DFT results

| crystal | space group | system | theory | electron-phonon coupling strength λ | electronic mean free path ℓ at 300 K [nm] |
|---|---|---|---|---|---|
| LaCuGa2Al | #44 | - | r²SCAN | 0.295 | 12.40 |
| IrSn2 | #225 | - | r²SCAN | 0.476 | 8.475 |
| RuNi2Cu | #187 | -1.5% strain applied along the [1-100] axis | r²SCAN | 0.299 | 7.524 |
| Al3Si | #221 | at the lattice parameters of Al3Ge | GGA-PBEsol | 1.149 | 6.695 |